Calculated properties

Compound, Space group, Functional, Remark, Result
K2CaH4, "I4/mmm, No. 139", TPSS, -, unit cell volume 275.4 Å³; number of atoms in the cell 14; volume per atom 19.67 Å³
BaVN3, "Cmcm, No. 63", GGA-PBEsol, -, unit cell volume (20 atoms) 305.0 Å³; volume per atom 15.25 Å³
Ge2Sn2STe3, "P4mm, No. 99", GGA-PBEsol, -, unit cell volume 216.0 Å³; number of formula units Z 1
α-stannous oxide, -, rVV10, -, unit cell volume (Z = 2) 74.86 Å³; volume per atom 18.71 Å³
B11 ZrAg, "P4/nmm, No. 129", PET-MAD-S 1.6 (machine-learned potential), -, unit cell volume (4 atoms) 80.53 Å³
Li2BiNbSe6, "P4/m, No. 83", GGA-PBEsol, -, unit cell volume 253.3 Å³; number of formula units Z 1; volume per atom 25.33 Å³
InGa3O6, "R3, No. 146", MACE-MPA-0+D3(BJ) (machine-learned potential), -, unit cell volume (hexagonal axes) 316.2 Å³; number of formula units Z 3
rock-salt titanium mononitride, "Fm-3m, No. 225", optB88-vdW, -, unit cell volume 76.81 Å³; number of atoms in the cell 8
Na6H2TeS, Fm-3m, r²SCAN, -, unit cell volume 762.0 Å³; number of formula units Z 4
CsNa2NbO4, "I-42m, No. 121", GGA-PBEsol, -, unit cell volume 283.3 Å³; number of atoms in the cell 16; volume per atom 17.71 Å³
Pt5GeP, P4/mmm, GGA-PBEsol, -, unit cell volume (Z = 1) 105.7 Å³; volume per atom 15.10 Å³
Hg3AsSe4I, "P6_3mc, No. 186", GGA-PBEsol, -, unit cell volume 514.0 Å³; number of atoms in the cell 18; volume per atom 28.56 Å³
CdZn3TeSSe2, "Amm2, No. 38", SevenNet-0 (machine-learned potential), -, unit cell volume 410.1 Å³; number of formula units Z 2
Ba3Sr2Ga2, "C2/m, No. 12", r²SCAN, -, unit cell volume (Z = 2) 626.4 Å³
AlLuO3, "P3m1, No. 156", MACE-MPA-0 (machine-learned potential), -, unit cell volume (5 atoms) 61.83 Å³
ZrWMoS6, "Cm, No. 8", r2SCAN+rVV10, -, unit cell volume (Z = 2) 348.5 Å³
cadmium germanium nitride, "I-42d, No. 122", r²SCAN, -, unit cell volume 208.8 Å³; number of formula units Z 4
rhombohedral sulphur, "R-3, No. 148", PBE0, it relaxed far from the starting structure, "unit cell volume (hexagonal axes, 18 atoms) 592.4 Å³"
AcNiSi, "P4/nmm, No. 129", r2SCAN+rVV10, -, unit cell volume (Z = 2) 130.6 Å³; volume per atom 21.77 Å³
tetragonal yttrium niobate, -, GGA-PBEsol, -, unit cell volume 290.7 Å³; number of formula units Z 4; volume per atom 12.11 Å³
Hf2Nb3MoC4, "P3m1, No. 156", rMS-RPBEl, -, unit cell volume (10 atoms) 136.9 Å³
Ag4Al3, "Immm, No. 71", HSE, -, unit cell volume 232.8 Å³; number of atoms in the cell 14; volume per atom 16.63 Å³
CuNi3In4, "Im-3m, No. 229", r2SCAN+rVV10, -, unit cell volume 243.3 Å³; number of atoms in the cell 16
VNi3RuSi3, I212121, GGA-PBEsol, -, unit cell volume 369.3 Å³; number of formula units Z 4
Ta5Re3, "P4/mmm, No. 123", HSE, -, unit cell volume (8 atoms) 132.6 Å³
Hg2ZnSTe2, "I-4m2, No. 119", r²SCAN, -, unit cell volume (12 atoms) 358.4 Å³; volume per atom 29.87 Å³
La2NSeF, C2/m, r²SCAN, -, unit cell volume 442.4 Å³; number of atoms in the cell 20
HfAuAl, "P6_3/mmc, No. 194", PET-MAD-S 1.6 (machine-learned potential), -, unit cell volume 106.7 Å³; number of formula units Z 2
sodium yttrium sulfide, "R-3m, No. 166", r²SCAN, -, unit cell volume (hexagonal axes) 271.9 Å³; number of atoms in the cell 12
K2PdRhF6, "I4/m, No. 87", r²SCAN, -, unit cell volume (Z = 2) 302.6 Å³; volume per atom 15.13 Å³
Rb3Ta2AsS11, "Cc, No. 9", r2SCAN+rVV10, -, unit cell volume (68 atoms) 1756 Å³
Sc3AlN4, "Cmmm, No. 65", GGA-PBE, -, unit cell volume 173.3 Å³; number of formula units Z 2